Simulation summary

With r²SCAN shifted to the HSE06 gap, we obtain for monoclinic Np₃HgRb₂O₁₂ (C2/m, #12) a computed excess of the optical onset over the energy gap of 0.62 eV, a direct absorption edge (α = 10 μm⁻¹) of 3.80 eV, an α at 589 nm (direct transitions only) of 0.00 per μm and an ideal solar cell efficiency for a 0.5 μm thick absorber with direct absorption only of 2.2 %.

Calculations on the 237Np Mössbauer spectrum of K2NpSnCl8 (P2/m) with r²SCAN yield a δIS (Np, rel. to NpAl₂) of -4 mm/s.